Simulation summary

Calculations on zinc-blende GaP (space group F-43m) with PBEsol, with HSE06's band energies yield a percentage of n-type resistivity due to acoustic-phonon scattering, rounded to the nearest 5% of 60 %, an electron transport lifetime τ_tr of 63 fs, a mobility of electrons along the most favourable axis, calculated with full matrix elements of 320 cm2/V·s, an absolute value of the Seebeck coefficient S at n = 10¹⁸ cm⁻³ (n-type, same model) of 470 μV K⁻¹, a DOS effective mass m*_d of electrons with HSE06 band energies of 1.38 m0 and a relative contribution of acoustic modes to the resistivity of holes, to the nearest 5% of 30 %.